{"compound": "tetragonal Ta2Rh9Zn", "space_group": "P4/mmm", "method": "DFT-r2SCAN", "imaginary part of the interband dielectric function at 3 eV": 30, "imaginary part of the interband dielectric function at 5 eV": 8.4}
{"compound": "orthorhombic In3AlN3As", "space_group": "Pmm2", "method": "DFT-HSE06", "DOS within ~0.2 eV of EF [states/eV per atom]": 0.096}
{"compound": "monoclinic FeGa2VO6", "space_group": "C2/c", "method": "r2SCAN+U", "hull distance [meV atom⁻¹]": 43, "D_calc [g/cm³]": 5.18}
{"compound": "tetragonal MnZnSn", "space_group": "P4/nmm", "system": "on the lattice of MnZnGe", "method": "DFT-PBEsol", "lowest optical-branch frequency at the BZ center (negative for an imaginary mode) [cm⁻¹]": 103.2}
{"compound": "Sn3SeS3", "space_group": "P21/m", "method": "HSE06 + spin-orbit coupling", "Seebeck coefficient S of the undoped material in its most conductive direction at 300 K [μV/K]": 154, "Seebeck coefficient S of the undoped material in its most conductive direction at 600 K [μV/K]": 183, "Seebeck coefficient S of the undoped material in its most conductive direction at 900 K [μV/K]": 159, "undoped Seebeck coefficient along the second-best conducting direction at 300 K [μV/K]": -30, "undoped Seebeck coefficient along the second-best conducting direction at 600 K [μV/K]": -4, "undoped Seebeck coefficient along the second-best conducting direction at 900 K [μV/K]": 2}
{"compound": "rhombohedral Ca3NiMnO6", "space_group": "R-3c", "method": "r2SCAN+U", "single-axis rms displacement u_rms (Ca, 298 K) [angstrom]": 0.074, "single-axis rms displacement u_rms (Ni, 298 K) [angstrom]": 0.075, "single-axis rms displacement u_rms (Mn, 298 K) [angstrom]": 0.055, "single-axis rms displacement u_rms (O, 298 K) [angstrom]": 0.077}
{"compound": "monoclinic In4TeSe2S", "space_group": "Pm", "system": "neutral O in an interstitial position, 32-atom cell, from the pure elements", "method": "SevenNet-0+D3(BJ) (machine-learned potential)", "defect formation energy [eV]": -1.9}
{"compound": "rhombohedral ScAlO3", "space_group": "R-3", "method": "r2SCAN + spin-orbit coupling", "valence-band spin-splitting energy [meV]": 0.00, "valence-band spin-splitting constant [eV Å]": 0.00, "spin splitting ΔCB [meV]": 0.00, "linear spin-splitting coefficient of the conduction band [eV Å]": 0.00}
{"compound": "Rb3YSc2Te6", "space_group": "C2/m", "method": "r2SCAN+rVV10", "mh* along a [m₀]": 0.34, "hole effective mass along the b axis [m₀]": 0.34, "effective mass of holes along c* [m₀]": 2.9}
{"compound": "B2 ScPt", "space_group": "Pm-3m", "method": "revTPSS", "magnetic moment [μB/atom]": 0.0}
{"compound": "orthorhombic ordered Cs0.8Rb0.2Br", "space_group": "Immm", "method": "r2SCAN+rVV10", "shear modulus [GPa]": 5.8, "Young's modulus (Y) [GPa]": 15.4, "Poisson's ratio σ": 0.32, "D_calc [g/cm³]": 3.69, "K [GPa]": 14.0, "universal anisotropy index (5G_V/GR + KV/KR − 6)": 5.8}
{"compound": "La2FeCoSi2", "space_group": "P-4m2", "method": "DFT-r2SCAN", "average Bader volume of La [Å³]": 25.9, "average Bader volume of Fe [Å³]": 13.5, "average Bader volume of Co [Å³]": 13.7, "average Bader volume of Si [Å³]": 21.1}